DFT results

r²SCAN predicts that the Fe1 Si2 Ti1 (1 2 1) surface [Pbam, no. 55] has a vacuum work function of 4.48 eV.
r²SCAN gives Ca2ScPt4Ga3 [P-4m2] an interband contribution to ε_2 at 3 eV of 7.9 and an interband contribution to ε_2 at 5 eV of 6.8.
r2SCAN+rVV10 predicts that S2 Sn1 Te3 Y6 [C2/m, no. 12] has a principal EFG component V_zz at the S site of 0.35 ×10²¹ V/m², an EFG asymmetry parameter η at the S site of 0.45, an absolute value of the nuclear quadrupole coupling constant of sulfur of 0.595 MHz and a highest pure quadrupole resonance frequency of sulfur of 0.308 MHz.
r²SCAN gives Cu3 Ni4 V1 [I4/mmm, no. 139] a number of electrons in occupied 3d states per V atom of 3.9, a mean energy of the filled vanadium 3d states measured from the Fermi level of -2.69 eV, a number of electrons in occupied 3d states per Ni atom of 8.9, a mean energy of the filled nickel 3d states measured from the Fermi level of -1.96 eV, a number of electrons in occupied 3d states per Cu atom of 9.7 and a mean energy of the filled copper 3d states measured from the Fermi level of -3.07 eV.